crystal & symmetry & functional & mean spin polarisation of the phonon-limited current [%] & phonon-limited current spin polarization P, maximized over direction [%] & magnitude of the average transport spin polarization (electron–phonon scattering only) [%] & phonon-limited resistivity along the most conductive direction at 300 K [micro-ohm cm] \\
\hline
Co20Mn3B6 & Fm-3m & PBEsol & 43 & 43 & 43 & 138.62 \\